Computed values

r²SCAN predicts that Si: silicon with 1 Au, 2 C and 2 H added, and 2 Si removed, structure 3a953e has an energy relative to the starting structure of -0.52 eV.